Computed values

Crystal, Symmetry, Case, Theory, Remark, Result
monoclinic NpAsTe, P2₁/m, -, r2SCAN+rVV10, -, Vzz(As) -31.5 ×10²¹ V/m²; ηQ(As) 0.13; absolute value of the nuclear quadrupole coupling constant of arsenic 237 MHz; position of the highest-frequency peak in the arsenic NQR spectrum 119 MHz; Vzz(Te) 1.99 ×10²¹ V/m²; ηQ(Te) 0.12
monoclinic SiS₂, P2₁/c, Si-site vacancy, r2SCAN+rVV10 with HSE06 band edges, further charges may be stable, zero-phonon line (ZPL) for hole capture at q = -2 2.50 eV; Franck–Condon shift for hole capture at charge -2 0.28 eV; average phonon energy ⟨ħω⟩ for hole trapping at a defect of charge -2 57 meV; classical NMP hole-capture barrier (initial charge state -2) 4.35 eV; luminescence band maximum for radiative capture of a hole by the defect with charge -2 2.22 eV; PL band width W(300 K) for hole capture by the -2 state 0.33 eV
HfCoNiSi3, R3m, "+1% biaxial strain in the (0001) plane, other dimensions held", TM, -, computed band gap 0.0 eV
monoclinic LaRuZn, P2₁/c, -, r2SCAN, -, La 5d partial density of states at the Fermi level per eV per La atom 0.43; La 4f partial density of states at the Fermi level per eV per La atom 0.056; Ru 4d partial density of states at the Fermi level per eV per Ru atom 0.61; Zn 3d partial density of states at the Fermi level per eV per Zn atom 0.012
orthorhombic Ti₃ZnN(010), Cmcm, -, r2SCAN, -, workfunction 4.0 eV
TiVMoCo, P4mm, -, r2SCAN, -, shortest V–Mo distance 2.59 Å; shortest V–Co distance 2.60 Å; shortest Ti–Co distance 2.61 Å
monoclinic Cu₂Te₂Se₅, C2/m, -, r2SCAN + spin-orbit coupling, "The undoped crystal's own electrons and holes change the coefficient by 10 μV/K or more up to 10²¹ per cm³ at 300 K, up to 10²¹ at 600 K and up to 10²¹ at 900 K, and the second set's often at heavier doping and lower temperature too. Those values hang on the overlap, and on giving electrons and holes the same relaxation time. r2SCAN can close a real gap", Seebeck coefficient at zero doping and 300 K with 1/τ(E) ∝ DOS(E) 3 μV K⁻¹; Seebeck coefficient at zero doping and 600 K with 1/τ(E) ∝ DOS(E) 8 μV K⁻¹; Seebeck coefficient at zero doping and 900 K with 1/τ(E) ∝ DOS(E) 3 μV K⁻¹
monoclinic C₂₄H₂₈O₁₁S₂, C2, -, r2SCAN+rVV10, -, E_hull 218 meV/atom; cohesive energy of the solid 4.78 eV atom⁻¹; crystallographic density Dx 1.48 g/cm^3